First-principles data

Formula & Symmetry & Theory & Result \\
\hline
Hf2N & P42/mnm & r2SCAN, harmonic, at constant volume & lattice specific heat at 298 K in the harmonic approximation (r2SCAN) 63.6 J/(mol K) \\
Cu5ZnGa2 & I4/mmm & r²SCAN & convex hull distance ΔE$_{hull}$ 35 meV/atom; E$_{coh}$ 3.41 eV atom⁻¹; Fermi-level density of states 0.26 per eV per atom; band-structure Sommerfeld coefficient γ$_{band}$ 4.96 mJ/(mol K²); D$_{calc}$ 8.71 g cm⁻³ \\